Simulation summary

According to r2SCAN meta-GGA, Tl2Ag2PtO6 [C2/m] has a theoretical direct band gap of 0.64 eV and a theoretical Eg^SOC of 0.58 eV.

According to r2SCAN+U and HSE06, MnFeGaO4 [Imma] has a high-frequency relative permittivity of 4.51, an ε_ionic of 8.78, a refractive index n of 2.12, a Δn of 0.025, a sub-bandgap reflectance of 0.129 and an electronic polarizability of 9.87 Å³ per formula unit.

According to r2SCAN meta-GGA, CaPd2Zn10 [Fmmm] has an interband contribution to ε2 at 3 eV of 8.6 and an interband contribution to ε2 at 5 eV of 4.7.

According to r2SCAN meta-GGA, Ba2LaF7 [Cm] has an average volume per atom of 16.7 Å³/atom.

According to r2SCAN+rVV10, CaMgP2Se6 [R3] has an elastic stiffness constant C11 of 79.5 GPa, an elastic stiffness constant C12 of 24.2 GPa, an elastic stiffness constant C13 of 7.4 GPa, an elastic stiffness constant C33 of 26.7 GPa, an elastic stiffness constant C44 of 8.5 GPa and an elastic stiffness constant C14 of -0.5 GPa.

According to r2SCAN+rVV10 shifted to the HSE06 gap, C11H9ClN2 [P-1] has a direct-transition absorption onset at α = 1 × 10⁴ cm⁻¹ of 3.79 eV, a theoretical onset energy in excess of the band gap Eg of 0.13 eV, a direct-transition absorption onset at α = 10 × 10⁴ cm⁻¹ of 3.87 eV, an absorption coefficient at 589 nm from direct transitions of 0.00 per μm and a theoretical maximum power conversion efficiency of a 0.5 μm thick solar cell from direct absorption of 0.3 %.

According to DFT (PBEsol), Sc2InAl2N5 [C2/m] ((001) biaxial strain, ε = +1%) (remark: without LO-TO splitting) has a top zone-centre optical mode of 700 cm^-1.

According to r2SCAN+rVV10, amorphous Sn0.69Si0.23In0.08O1.96 (remark: a learned potential made the glass; this method failed its lab check; its conductivities tend to be low) has a κAF at 300 K of 0.645 W m-1 K-1 and a thermal diffusivity at 300 K of 0.286 mm²/s.

According to r2SCAN meta-GGA, Ti3Ru4Cu [R-3m] has an average volume per atom of 13.9 Å³/atom.

At the r2SCAN meta-GGA level, TiNi4Ir [C2/m] shows a mean Bader charge on titanium atoms of 1.47 e, a mean Bader charge on nickel atoms of -0.17 e and a mean Bader charge on iridium atoms of -0.80 e.

At the r2SCAN with spin–orbit coupling level, MgNbCo2 [Fm-3m] shows a MCA constant of -0.84 MJ/m³ and a MCA energy of -0.15 meV per magnetic atom.

At the r2SCAN meta-GGA level, Pt5CdP [P4/mmm] shows a formation energy from the elements of -0.41 eV atom⁻¹.

At the r2SCAN+rVV10 level, Fr2LiBiBr6 [Fm-3m] shows a mean Bader charge on francium atoms of 0.87 e, a mean Bader charge on lithium atoms of 0.91 e, a mean Bader charge on bismuth atoms of 1.54 e and a mean Bader charge on bromine atoms of -0.70 e.

At the r2SCAN+rVV10 level, Na4CeAc3S8 [R-3m] shows an energy above the convex hull of 10 meV per atom, a cohesive energy of 4.90 eV atom⁻¹, a crystallographic density Dx of 4.61 g/cm^3 and a ΔHf (incl. SOC) of -2.090 eV atom⁻¹.

According to r2SCAN+rVV10 shifted to the HSE06 gap, C6H15BrN3NaO3 [P31c] has a long-wavelength refractive index of 1.64, a high-frequency relative permittivity of 2.70, a n at 589 nm of 1.66, a long-wavelength birefringence of 0.002, a refractive-index anisotropy at 589 nm of 0.002 and an Abbe coefficient of 59.

According to r2SCAN meta-GGA, YIr2In [Fm-3m] has a formation energy from the elements of -0.56 eV atom⁻¹.

According to r2SCAN+rVV10 shifted to the HSE06 gap, CsTlY2Se4 [P-6m2] has a refractive index perpendicular to the c axis at 589 nm of 2.67 and a refractive index along the c axis at 589 nm of 2.70.

At the r2SCAN meta-GGA level, the (101) surface plane of La2AgBiS5 [Pnma] (2 S termination above S, from the bulk band edges) shows a surface electron affinity (EA) of 4.44 eV.

According to HSE06 hybrid DFT, AgInSe2 [Pna21] has a theoretical direct band gap of 1.04 eV and a theoretical Eg^SOC of 0.99 eV. In experiments on AgInSe2 (I-42d), the band gap is 1.23 eV (approximate). In experiments on AgInSe2 (chalcopyrite, I-42d), the band gap is 1.24 eV (300 K).

At the r2SCAN+U level, Sr4CuMn2O9 [P1] shows an energy above the convex hull of 0.0 meV per atom and a crystallographic density Dx of 5.33 g/cm^3.

According to HSE06 hybrid DFT, Al replacing Mg (Al_Mg) in MgZn2Te3 [Cc] has a trap level Et − Ev (-1/+1) of 2.38 eV and a trap depth Ec − Et (-1/+1) of 0.21 eV.

At the r2SCAN meta-GGA level, Sr2MgMoO6 [I4/m] (element: Li) shows an avg. E_bind per interstitial Li atom of 0.09 eV, an average Li insertion potential vs. Li metal of 0.09 V, a volumetric swelling on lithium uptake of 46.2 %, a number of Li atoms inserted per formula unit of 4 and a ΔE vs. competing phases (Li-filled host) of 294 meV per atom.

According to r2SCAN meta-GGA, Na2IrCuH6 [P-3m1] has an unsigned quadrupole coupling constant (QCC) of Cu of 57.2 MHz, a highest NQR transition frequency for Cu of 28.6 MHz, a principal EFG component Vzz at the H site of 1.08 ×10²¹ V/m², an asymmetry parameter of the electric field gradient at H of 0.11, an unsigned quadrupole coupling constant (QCC) of H of 0.075 MHz and a highest NQR transition frequency for H of 0.058 MHz.

According to SG4, Pb replacing In (Pb_In) (12-fold site) in LaAuIn5 [P4/mmm] (on 1 of 20 sublattice sites) (remark: doubtful: it includes the strain energy of another functional's geometry) has an energy of substitution of 0.14 eV.

At the r2SCAN meta-GGA level, IrGa3 [P42/mnm] shows a band-gap shift per unit pressure of 9.0 meV/GPa, a theoretical bandgap volume deformation potential αV of -1.06 eV, a theoretical logarithmic volume derivative of the minimum direct bandgap of -1.06 eV and a modulus of hydrostatic compression of 118 GPa.

At the rigid-ion Morse (force field) level, MgZnO2 [I-42d] ((001) in-plane biaxial strain of +1.5%, no out-of-plane cell relaxation) shows an energy difference ΔE with respect to the unstrained lattice of 4.481 meV per atom and a mean in-plane normal stress in the tension-positive convention of 3.888 GPa.

According to r2SCAN meta-GGA, KTlSSe [I2_12_12_1] (remark: doubtful) has an ε∞ (isotropic average) of 5.511 and an orientationally averaged refractive index in the long-wavelength limit of 2.348.

At the r2SCAN meta-GGA level, LaYIrZn [F-43m] shows an ωp of 4.70 eV, an rms Fermi velocity ⟨v_F²⟩^(1/2) of 6.19 ×10⁵ m/s and a ρ·λ of 13.8 ×10⁻¹⁶ Ω m².

According to r2SCAN meta-GGA, Ru replacing W (Ru_W) in WO3 [P-42_1m] (on 1 of 8 sublattice sites) has a theoretical energy gap between occupied and unoccupied states of 0.000 eV.

According to r2SCAN+U and HSE06, CrV2MoO6 [R3] has a maximum TSM electromechanical coupling k² of 0.6 %, a highest transverse thin-film piezoelectric coefficient e31,f of 0.54 C/m2 and a maximum piezoelectric energy-harvesting figure of merit (FOM) of 2.4 GPa.

According to r2SCAN meta-GGA, YW3B4 [Pmm2] has an average volume per atom of 11.8 Å³/atom.

According to PET-OMat-S (machine-learned potential), PdCd2Ga [Fmmm] has a formation energy from the elements of -0.20 eV atom⁻¹.